DFT results

Ca2Pb4Se3S3 [P2/m]
functional: r²SCAN
volume of the unit cell: 325.3 Å³
number of formula units Z: 1

NaHgP [P63mc, #186]
functional: GGA-PBEsol
unit cell volume: 151.6 Å³
number of atoms in the cell: 6

Ni6AlBi [Pmm2, #25]
functional: PET-OMat-S (machine-learned potential)
conventional cell volume (Z = 1): 100.9 Å³
volume per atom: 12.61 Å³

ScInAl2N4 [P-42m]
functional: PET-OMAD-S+D3(BJ) (machine-learned potential)
unit cell volume (8 atoms): 98.18 Å³

Sc4OsCl4 [C2/c]
functional: r²SCAN
unit cell volume: 789.5 Å³
number of atoms in the cell: 36
volume per atom: 21.93 Å³

Fe2CoPt [I4/mmm, #139]
functional: r²SCAN
unit-cell volume (Z = 2): 103.0 Å³

SrAgP [P63/mmc, #194]
functional: r²SCAN
volume of the conventional unit cell: 140.1 Å³
number of formula units Z: 2
volume per atom: 23.34 Å³

Ba3OsON4 [P63mc, #186]
functional: r²SCAN
unit cell volume: 341.8 Å³
number of atoms in the cell: 18

hexagonal graphite (C)
functional: rev-vdW-DF2
unit cell volume (4 atoms): 34.63 Å³

Zn5CuSiO8 [Immm, #71]
functional: r²SCAN
cell volume V (30 atoms): 301.5 Å³

Ba2VCl6 [P21/c, #14]
functional: r2SCAN+U+rVV10
volume of the unit cell: 488.3 Å³
number of formula units Z: 2

ThSn [Fm-3m, #225]
functional: r²SCAN
cell volume: 265.0 Å³
number of atoms in the cell: 8